DFT results

| compound | space group | functional | real part of the dielectric constant at a wavelength of 633 nm | imaginary part of the dielectric function at 633 nm |
|---|---|---|---|---|
| Y2Pd5Ag | Pbam | DFT-r2SCAN | 14 | 25 |
| tetragonal Ti2VCu | P4/mmm, #123 | DFT-r2SCAN | 5.4 | 20 |
| monoclinic Y2Nb3Si4 | P21/c, #14 | DFT-r2SCAN | 4.7 | 18 |
| tetragonal Ni12SiSb3 | P4/mmm, #123 | DFT-r2SCAN | -11 | 22 |
| orthorhombic SrAu4Si | Cmcm, #63 | DFT-r2SCAN | -12 | 15 |
| PdCrO4 | I41md | DFT-r2SCAN | 6.5 | 7.7 |
| rhombohedral Sr4AuBi2 | R-3m, #166 | r2SCAN+rVV10 | 9.3 | 6.5 |
| tetragonal Ba2Ag3Zn4Al | P-4m2, #115 | DFT-r2SCAN | -14 | 13 |
| hexagonal ZrRuGa | P-62m, #189 | DFT-r2SCAN | 11 | 16 |
| orthorhombic ScHfGe2 | Amm2, #38 | DFT-r2SCAN | 6.0 | 19 |
| cubic Ni5S8 | F-43m, #216 | DFT-r2SCAN | -2.6 | 16 |
| Sc4Cu2GaAl | R-3m | DFT-r2SCAN | 1.3 | 16 |
| Sr2Ir2Si | C2/c | DFT-r2SCAN | 4.1 | 15 |
| NiPd2AuAl4 | R-3m | DFT-r2SCAN | 1.6 | 9.7 |
| LiRh2Zn3 | Cmmm | DFT-r2SCAN | -4.6 | 18 |
| tetragonal SrCa4Mg5 | P4/mmm, #123 | DFT-r2SCAN | -5.8 | 10 |